Simulation summary

LaSc₃As₄Se₄ [Pm, no. 6] by r2SCAN => unit-cell volume (12 atoms) 257.0 Å³
BaPdS₂ [Cmcm, no. 63] by r2SCAN => unit-cell volume (Z = 4) 413.2 Å³
Mg₃N₂ (magnesium nitride) [Amm2, no. 38] by r2SCAN => unit-cell volume (10 atoms) 141.7 Å³
Nd₂Zn₄Ga₂As₇ [P-3m1, no. 164] by r2SCAN => unit-cell volume (Z = 1) 343.8 Å³, volume per atom 22.92 Å³
In₂Ta₃HSe₆ [P-3c1, no. 165] by r²SCAN+rVV10 => unit-cell volume 528.2 Å³, number of atoms in the cell 24
B2 AuY [Pm-3m, no. 221] by PBEsol => unit-cell volume (Z = 1) 44.64 Å³, volume per atom 22.32 Å³
K₂BaNb₂O₇ [I4/mmm, no. 139] by r2SCAN => unit-cell volume (Z = 2) 354.2 Å³
HfZrV4 [Cm] by r2SCAN => unit-cell volume 787.2 Å³, number of formula units Z 8, volume per atom 16.40 Å³
In₄Al₂NSb₅ [Pm, no. 6] by MACE-MPA-0 (machine-learned potential) => unit-cell volume 359.0 Å³, number of formula units Z 1
Ba2CoO3 [Immm] by PBEsol => unit-cell volume 193.5 Å³, number of formula units Z 2, volume per atom 16.12 Å³
SrGaO(BO₃) [Ccc2, no. 37] by r2SCAN => unit-cell volume 829.9 Å³, number of formula units Z 8, volume per atom 14.82 Å³
Co3Ge [Pm-3m] by r2SCAN => unit-cell volume (Z = 1) 46.44 Å³
W₆CdSiSe₆ [P-6, no. 174] by PET-OMAD-S (machine-learned potential) => unit-cell volume 264.6 Å³, number of atoms in the cell 14
WMoN₂ [P6₃/mmc, no. 194] by optB88-vdW => unit-cell volume 81.63 Å³, number of formula units Z 2
CsSi₈H [P2₁/m, no. 11] by r2SCAN => unit-cell volume 858.8 Å³, number of formula units Z 4
Ca2SnS4 [Pnma] by HSE06 => unit-cell volume (28 atoms) 756.8 Å³
W₄Ru₃Co [Fmmm, no. 69] by PBEsol => unit-cell volume 452.0 Å³, number of formula units Z 4
ReFePt₄Ga₂ [R-3m, no. 166] by PET-OMat-S (machine-learned potential) => unit-cell volume (hexagonal axes, Z = 3) 366.0 Å³
LaPd₄AlIn [I-4m2, no. 119] by PBEsol => unit-cell volume (14 atoms) 249.9 Å³, volume per atom 17.85 Å³
fluorite-type SrCl2 [Fm-3m] by vdW-DF2 => unit-cell volume (Z = 4) 357.9 Å³, volume per atom 29.83 Å³
TiAu3Zn [C2/m] by r2SCAN => unit-cell volume 331.4 Å³, number of atoms in the cell 20
Ruddlesden-Popper Sr2TiO4 [I4/mmm] by r2SCAN => unit-cell volume (14 atoms) 190.3 Å³
α-Zr₂N₂S by r2SCAN (remark: doubtful: two programs disagree under PBEsol) => unit-cell volume 73.03 Å³, number of atoms in the cell 5
MgAl2O4 spinel [Fd-3m] by MACE-MPA-0 (machine-learned potential) => unit-cell volume 543.2 Å³, number of atoms in the cell 56